Calculated properties

RhPSe (P2$_{1}$3, No. 198) / r2SCAN+SOC (remark: The undoped crystal's own electrons and holes change the coefficient by 10 μV/K or more up to 10¹⁸ per cm³ at 900 K, and the second set's often at heavier doping and lower temperature too. Those values hang on the gap, and on giving electrons and holes the same relaxation time. r2SCAN usually makes a gap too narrow. HSE06 gives these bands a gap of 1.79 eV) / intrinsic charge-carrier density (n$_{i}$, 900 K): 1.7e+17 per cm³
C$_{21}$H$_{34}$O$_{4}$SSi (P1, No. 1) / r2SCAN+rVV10 / effective mass m$_{n}$* for electrons 8° away from [1$\bar{1}$0]: 3.6 m_e / effective mass m$_{n}$* for electrons 4° away from [110]: 15 m_e
pyrochlore Dy$_{2}$Sn$_{2}$O$_{7}$ / r²SCAN / average on-site harmonic force constant for dysprosium: 184 N/m / average on-site harmonic force constant for tin: 458 N/m / average on-site harmonic force constant for oxygen: 212 N/m
Ni$_{5}$Si (Amm2, No. 38) / r²SCAN / V/N: 10.5 Å³/atom
chalcopyrite ZnSnP$_{2}$, P-site vacancy, Δμ at the growth limit of lowest defect ΔH$_{f}$ / r2SCAN with HSE06 band edges / formation energy with the Fermi level at midgap: 1.48 eV
C5H7NO5S (P21/c) / r2SCAN+rVV10 / electric field gradient (EFG) V$_{zz}$ at nitrogen nuclei: 12.0 ×10²¹ V/m² / EFG asymmetry parameter η at the N site: 0.86 / magnitude of the N quadrupole coupling constant: 5.93 MHz / highest NQR transition frequency for N: 5.72 MHz / electric field gradient (EFG) V$_{zz}$ at sulfur nuclei: 8.99 ×10²¹ V/m² / EFG asymmetry parameter η at the S site: 0.21
CaCoHf2N4 (Cmcm) / r²SCAN / hull distance: 53 meV/atom / cohesive energy E$_{c}$: 6.25 eV atom⁻¹ / mass density: 8.71 g/cm3 / heat of formation with spin-orbit effects included: -1.407 eV atom⁻¹
LaAl0.5Lu0.5O3/SrTiO3 on SrTiO3(001) / a dielectric-dependent hybrid+SOC / VBO (LaAl$_{0.5}$Lu$_{0.5}$O$_{3}$ relative to SrTiO$_{3}$): -0.135 eV / calculated band gap E$_{g}$ of LaAl$_{0.5}$Lu$_{0.5}$O$_{3}$: 6.658 eV / calculated band gap E$_{g}$ of SrTiO$_{3}$: 3.447 eV
Y3ScO6 (Ia-3) / r²SCAN / mass density: 4.79 g/cm3 / decomposition energy (negative if stable): 29 meV/atom / cohesive energy E$_{c}$: 7.19 eV atom⁻¹
Fe$_{2}$ZnGa (P4/mmm, No. 123) / r²SCAN / elastic modulus c$_{11}$: 161 GPa / elastic modulus c$_{12}$: 152 GPa / elastic modulus c$_{13}$: 105 GPa / elastic modulus c$_{33}$: 202 GPa / elastic modulus c$_{44}$: 78.3 GPa / elastic modulus c$_{66}$: 131 GPa
Ni$_{3}$PdSn$_{3}$ (Cm, No. 8) / HSE06 (remark: doubtful: it includes the strain energy of another functional's geometry) / formation enthalpy: -0.23 eV atom⁻¹
WMoAgAl9 (P312) / PBEsol / lowest zone-centre optic mode frequency (negative when imaginary): 92.27 1/cm
P6/mmm YCu$_{5}$(0001) on a Fm$\bar{3}$m Li$_{2}$O(111) substrate / r2SCAN+rVV10 / shortest distance across the interface: 2.20 Å / interfacial dipole energy: 2.54 eV
NiV$_{3}$(PO$_{4}$)$_{6}$ (P1, No. 1) / r2SCAN+U / average atomic basin volume of nickel from Bader analysis: 7.4 Å³ / average atomic basin volume of vanadium from Bader analysis: 6.1 Å³ / average atomic basin volume of phosphorus from Bader analysis: 2.8 Å³ / average atomic basin volume of oxygen from Bader analysis: 15.2 Å³
monoclinic ZrO$_{2}$ / HSE06+BSE / binding energy of the first direct exciton: 0.572 eV / photon energy of the first optically allowed exciton resonance: 4.681 eV / refractive index at λ = 589 nm from the Bethe–Salpeter equation: 2.236 [experimental value: refractive index = 2.13 (monoclinic, at 589 nm)]
amorphous Ta$_{0.89}$Y$_{0.11}$O$_{2.39}$ / r2SCAN+rVV10 (remark: a learned potential made the glass) / constant-volume specific heat (harmonic approximation, 100 K): 0.132 kJ/(kg K) / constant-volume specific heat (harmonic approximation, 150 K): 0.193 kJ/(kg K) / constant-volume specific heat (harmonic approximation, 200 K): 0.239 kJ/(kg K) / constant-volume specific heat (harmonic approximation, 250 K): 0.274 kJ/(kg K) / constant-volume specific heat (harmonic approximation, 300 K): 0.300 kJ/(kg K) / constant-volume specific heat (harmonic approximation, 400 K): 0.335 kJ/(kg K)
Ag/a-HfO$_{2}$ / r²SCAN (remark: a learned potential made the glass; this method failed a lab check: effective work function on HfO₂) / effective work function: 4.00 eV
CsK$_{2}$InBi$_{2}$ (Ibam, No. 72) / r2SCAN+rVV10 / calculated lowest direct bandgap: 0.45 eV / calculated band gap with SOC: 0.07 eV
HfTi$_{2}$Ir$_{9}$ (P$\bar{3}$m1, No. 164) / PET-OMAD-S (machine-learned potential) / isotropic aggregate V$_{S}$: 2.946 km/s / elastic-constant Debye temperature T$_{D}$: 400.2 K
CrRuRhGe (F$\bar{4}$3m, No. 216) / r²SCAN / formation enthalpy: -0.30 eV atom⁻¹
Au$_{4}$Al$_{3}$ (I4/mmm, No. 139) / r2SCAN+SOC / near-Fermi-level density of states (DOS, window half-width ≈ 0.2 eV): 0.141 states/eV per atom
Sr2PbPtO6 (P21/c) / r²SCAN / formation enthalpy: -1.81 eV atom⁻¹
K$_{2}$SiB$_{6}$As (R$\bar{3}$m, No. 166) / r²SCAN / formation enthalpy: -0.15 eV atom⁻¹
LaIrSb (I41md) / r2SCAN+rVV10 / imaginary part of the interband dielectric function at 3 eV: 10 / imaginary part of the interband dielectric function at 5 eV: 8.2